Calculated properties

r²SCAN predicts that C14 Mg2Lu (P63/mmc) has a hyperbolic window width of 0.00 eV and a mean ε2 over 800–2500 nm (interband only, no Drude term) of 43.
r2SCAN+rVV10 predicts that triclinic C15H15N5O2 (P-1) has a 2p-projected electron count per N site in the occupied bands of 3.4 and an occupied N 2p band centre relative to the VBM of -5.11 eV.
r2SCAN + SOC predicts that monoclinic YKP2O6 (C2/c) has a spin-splitting energy ΔE (VB) of 0.00 meV, a spin-splitting coefficient α_VB of 0.00 eV Å, a CB spin splitting of 0.00 meV and a spin-splitting coefficient α for conduction electrons of 0.00 eV Å.
r²SCAN predicts that monoclinic PtCu2Y2Ba3O10(001) surface (C2/m) (terminated by a half-occupied layer of O over O, from the bulk band edges) has a VBM depth below vacuum of 5.12 eV.
r2SCAN+rVV10 gives Fd-3m LiGa(110) on top of R-3c LaAlO3(11-20) a minimum interfacial distance of 1.77 Å and an interface dipole (ID) of 1.02 eV.
r²SCAN gives orthorhombic Ta2HfB4 (Immm) a bulk modulus of 284 GPa.
r2SCAN+rVV10 predicts that BaSb3 (C2/m) has a distance between nearest antimony atoms of 2.85 Å and a d_NN(Ba–Sb) of 3.49 Å.
r2SCAN+rVV10 predicts that trigonal SnInAsSe (P3m1) has a cell volume per atom of 29.6 Å³/atom.
rVV10 gives a sheet of NbSn3S8 (P2/m) (2 layers) a work function φ of 5.91 eV.
r²SCAN predicts that tetragonal Zn4Pt5Ti (P4/mmm) has an average net Bader charge per Ti atom of 1.49 e, an average net Bader charge per Pt atom of -0.82 e and an average net Bader charge per Zn atom of 0.65 e.
r2SCAN+U+rVV10 gives monoclinic (NH4)2Fe(SO4)2·6H2O (P21/c) an energy above the convex hull of 0.0 meV per atom and a ρ of 1.96 g/cm^3. In experiments on it, the density is 1.864 g/cm³ (mohrite).
r²SCAN predicts that tetragonal Au4Ag4Te (I4/mmm) has a bare plasma frequency ω_pl of 5.40 eV, an rms Fermi velocity ⟨v_F²⟩^(1/2) of 8.48 ×10⁵ m/s, an interconnect figure of merit ρλ of 15.0 ×10⁻¹⁶ Ω m², a minimum plasma energy ħω_p of 4.95 eV, a ħω_p (max) of 5.62 eV and a ρλ product along the best axis of 14.2 ×10⁻¹⁶ Ω m².
r2SCAN+rVV10 predicts that tetragonal AlIn2As3 (I-4m2) has an rms atomic displacement of indium per Cartesian direction at 0 K of 0.041 Å, an rms atomic displacement of aluminum per Cartesian direction at 0 K of 0.053 Å and an rms atomic displacement of arsenic per Cartesian direction at 0 K of 0.042 Å.
r2SCAN+rVV10 gives rhombohedral BiAg3Te3 (R-3) a heat of formation of -0.11 eV/atom.
SevenNet-l3i5 (machine-learned potential) predicts that Ta2GaC MAX phase (P63/mmc) (+1.2% biaxial strain in the (0001) plane) (remark: without LO-TO splitting) has an ω_max(Γ) of 582 1/cm.
r²SCAN gives La7Pt5Ag (Cmcm) a D(E_F) with spin-orbit interaction of 0.67 per eV per atom.